Pd4YLaGe2 (P-6m2) was studied in r2SCAN meta-GGA, where its bare plasma frequency ωpl equals 5.08 eV, its RMS Fermi velocity equals 5.81 ×10⁵ m/s, its ρλ equals 12.2 ×10⁻¹⁶ Ω m², its minimum unscreened plasma frequency equals 3.56 eV, its plasma frequency along the direction where it is highest equals 5.69 eV and its resistivity–mean free path product along the best axis equals 10.3 ×10⁻¹⁶ Ω m².
Ga7Cu5Sr (Imm2) was studied in r2SCAN meta-GGA, where its bare plasma frequency ωpl equals 5.25 eV, its RMS Fermi velocity equals 7.80 ×10⁵ m/s, its ρλ equals 14.9 ×10⁻¹⁶ Ω m², its minimum unscreened plasma frequency equals 5.08 eV, its plasma frequency along the direction where it is highest equals 5.45 eV and its resistivity–mean free path product along the best axis equals 13.7 ×10⁻¹⁶ Ω m².
Al9FeMg (P6_3/mmc) was studied in r2SCAN meta-GGA, where its bare plasma frequency ωpl equals 3.99 eV, its RMS Fermi velocity equals 4.82 ×10⁵ m/s, its ρλ equals 16.1 ×10⁻¹⁶ Ω m², its minimum unscreened plasma frequency equals 2.76 eV, its plasma frequency along the direction where it is highest equals 4.48 eV and its resistivity–mean free path product along the best axis equals 13.0 ×10⁻¹⁶ Ω m².
Within r2SCAN meta-GGA, Zn4Cu3Zr2 (Fmmm) is found to have a bare plasma frequency ωpl of 3.09 eV, an RMS Fermi velocity of 3.10 ×10⁵ m/s, a ρλ of 17.4 ×10⁻¹⁶ Ω m², a minimum unscreened plasma frequency of 2.68 eV, a plasma frequency along the direction where it is highest of 3.48 eV and a resistivity–mean free path product along the best axis of 13.4 ×10⁻¹⁶ Ω m².
In3Au2IrZr2Hf (Amm2) was studied in r2SCAN meta-GGA, where its bare plasma frequency ωpl equals 2.46 eV, its RMS Fermi velocity equals 3.19 ×10⁵ m/s, its ρλ equals 27.6 ×10⁻¹⁶ Ω m², its minimum unscreened plasma frequency equals 1.50 eV, its plasma frequency along the direction where it is highest equals 3.67 eV and its resistivity–mean free path product along the best axis equals 12.1 ×10⁻¹⁶ Ω m².
PtRh4Fe (P4/mmm) was studied in r2SCAN meta-GGA, where its bare plasma frequency ωpl equals 4.82 eV, its RMS Fermi velocity equals 3.40 ×10⁵ m/s, its ρλ equals 7.85 ×10⁻¹⁶ Ω m², its minimum unscreened plasma frequency equals 3.56 eV, its plasma frequency along the direction where it is highest equals 5.34 eV and its resistivity–mean free path product along the best axis equals 6.59 ×10⁻¹⁶ Ω m².
Sn3In5Ba2 (Ibam) was studied in r2SCAN meta-GGA, where its bare plasma frequency ωpl equals 4.24 eV, its RMS Fermi velocity equals 7.99 ×10⁵ m/s, its ρλ equals 23.3 ×10⁻¹⁶ Ω m², its minimum unscreened plasma frequency equals 1.92 eV, its plasma frequency along the direction where it is highest equals 5.18 eV and its resistivity–mean free path product along the best axis equals 16.0 ×10⁻¹⁶ Ω m².
In4Sr (C2/m) was studied in r2SCAN meta-GGA, where its bare plasma frequency ωpl equals 3.87 eV, its RMS Fermi velocity equals 7.24 ×10⁵ m/s, its ρλ equals 25.4 ×10⁻¹⁶ Ω m², its minimum unscreened plasma frequency equals 2.75 eV, its plasma frequency along the direction where it is highest equals 4.43 eV and its resistivity–mean free path product along the best axis equals 19.6 ×10⁻¹⁶ Ω m².
Within r2SCAN+U, NiCmO3 (Pnma) is found to have a bare plasma frequency ωpl of 1.87 eV, an RMS Fermi velocity of 2.51 ×10⁵ m/s, a ρλ of 39.7 ×10⁻¹⁶ Ω m², a minimum unscreened plasma frequency of 1.79 eV, a plasma frequency along the direction where it is highest of 2.01 eV and a resistivity–mean free path product along the best axis of 37.1 ×10⁻¹⁶ Ω m².
Within r2SCAN meta-GGA, LaPd4ZnAl2 (R-3m) is found to have a bare plasma frequency ωpl of 4.94 eV, an RMS Fermi velocity of 6.17 ×10⁵ m/s, a ρλ of 13.5 ×10⁻¹⁶ Ω m², a minimum unscreened plasma frequency of 4.02 eV, a plasma frequency along the direction where it is highest of 5.34 eV and a resistivity–mean free path product along the best axis of 11.7 ×10⁻¹⁶ Ω m².
Within r2SCAN meta-GGA, MnAgSeF2 (P4/mmm) is found to have a bare plasma frequency ωpl of 4.29 eV, an RMS Fermi velocity of 7.12 ×10⁵ m/s, a ρλ of 19.7 ×10⁻¹⁶ Ω m², a minimum unscreened plasma frequency of 2.76 eV, a plasma frequency along the direction where it is highest of 4.88 eV and a resistivity–mean free path product along the best axis of 15.7 ×10⁻¹⁶ Ω m².
Pd6La2Si (R-3m) was studied in r2SCAN meta-GGA, where its bare plasma frequency ωpl equals 3.84 eV, its RMS Fermi velocity equals 5.34 ×10⁵ m/s, its ρλ equals 19.4 ×10⁻¹⁶ Ω m², its minimum unscreened plasma frequency equals 3.25 eV, its plasma frequency along the direction where it is highest equals 4.81 eV and its resistivity–mean free path product along the best axis equals 13.1 ×10⁻¹⁶ Ω m².